Computed values

When NiAs-type zirconium monotelluride is calculated with r2SCAN, the cell volume V is 96.53 Å³, the number of formula units Z is 2 and the volume per atom is 24.13 Å³. We ran HSE06 on Ni2CrIn3O6 (C2/m) and found that its cell volume is 294.1 Å³ and its number of formula units Z is 2. We ran PBEsol on K3Cs3Te2SSe3 (R3) and found that its cell volume V (hexagonal axes, Z = 3) is 1451 Å³ and its volume per atom is 40.30 Å³. When L12 Ir3Hf is calculated with PET-MAD-S 1.6 (machine-learned potential), the conventional cell volume (4 atoms) is 61.41 Å³. When Cs2NaWF6 (Fm-3m) is calculated with PBEsol, the conventional cell volume is 677.3 Å³ and the number of formula units Z is 4. We ran PET-OMAD-S (machine-learned potential) on Ta2AsP (Imm2) and found that its unit cell volume is 130.1 Å³ and its number of formula units Z is 2. When HgCuAgSiTe4 (I-4) is calculated with r2SCAN, the cell volume is 475.8 Å³ and the number of atoms in the cell is 16. We ran PET-MAD-S 1.6 (machine-learned potential) on cubic perovskite barium metaplumbate and found that its unit cell volume (5 atoms) is 79.32 Å³. When ordered Mg1.75Zn0.25Sn (P-43m) is calculated with LDA, the unit cell volume is 290.4 Å³ and the number of atoms in the cell is 12. When Ca4Be3SeO4F12 (P-4) is calculated with r2SCAN+rVV10, the unit cell volume is 265.9 Å³ and the number of atoms in the cell is 24. When HgZn3S3Se (P3m1) is calculated with PET-OMat-S (machine-learned potential), the volume of the conventional unit cell is 181.2 Å³ and the number of formula units Z is 1. We ran r2SCAN on MgCs2Br4 (I4/mmm) and found that its unit cell volume is 519.2 Å³ and its number of atoms in the cell is 14. When V2CO (P63/mmc) is calculated with MACE-MPA-0 (machine-learned potential), the unit cell volume is 87.46 Å³ and the number of formula units Z is 2. We ran r2SCAN on ytterbium stannate (Fd-3m) and found that its unit cell volume (88 atoms) is 1099 Å³. When AgAl3 (P-6m2) is calculated with r2SCAN, the unit cell volume (4 atoms) is 65.14 Å³. When ditungsten boride (I4/mcm) is calculated with r2SCAN+SOC, the volume of the conventional unit cell is 147.1 Å³ and the number of formula units Z is 4. We ran GAM on RbCsHOCl (P1) and found that its unit-cell volume is 143.2 Å³ and its number of formula units Z is 1. When rock-salt titanium nitride is calculated with PBEsol, the unit-cell volume is 74.87 Å³ and the number of formula units Z is 4. When Cd3Se2Te (P3m1) is calculated with Stillinger-Weber (force field), the cell volume is 178.1 Å³ and the number of atoms in the cell is 6. When Sn2Pb2MgSe5 (R3m) is calculated with HSE06, the cell volume V (hexagonal axes) is 804.0 Å³, the number of atoms in the cell is 30 and the volume per atom is 26.80 Å³. When ZnSr2Sb2 (Pmmn) is calculated with r2SCAN, the cell volume V is 321.9 Å³ and the number of atoms in the cell is 10. We ran PBEsol on BiAg3S2Se2 (P1) and found that its conventional cell volume (Z = 1) is 204.7 Å³. We ran PBE on Li4BO2I3 (C2) and found that its cell volume V (40 atoms) is 1007 Å³. We ran PBE on hexagonal NiSe (P63/mmc) and found that its unit cell volume (Z = 2) is 61.97 Å³.